{"compound": "HfRhIr", "space_group": "P63/mmc", "method": "DFT (r2SCAN)", "DOS at the Fermi level [per eV per atom]": 0.58}
{"compound": "tetragonal Zr3Ru", "space_group": "P4/mmm", "method": "DFT (r2SCAN)", "DOS at the Fermi level [per eV per atom]": 0.87}
{"compound": "monoclinic Cu2Ag5Zn4", "space_group": "C2/m", "method": "DFT (r2SCAN)", "DOS at the Fermi level [per eV per atom]": 0.26}
{"compound": "tetragonal MgPt", "space_group": "P4/mmm", "method": "DFT (r2SCAN)", "DOS at the Fermi level [per eV per atom]": 0.20}
{"compound": "trigonal BaLaPt", "space_group": "P-3m1", "method": "r2SCAN+rVV10", "DOS at the Fermi level [per eV per atom]": 0.88}
{"compound": "La2Zn5Si", "space_group": "Cmcm", "method": "DFT (r2SCAN)", "DOS at the Fermi level [per eV per atom]": 0.48}
{"compound": "orthorhombic Pd5ZnAl2", "space_group": "Pbam", "method": "DFT (r2SCAN)", "DOS at the Fermi level [per eV per atom]": 0.22}
{"compound": "cubic LiCu2Si", "space_group": "Fm-3m", "method": "DFT (r2SCAN)", "DOS at the Fermi level [per eV per atom]": 0.22}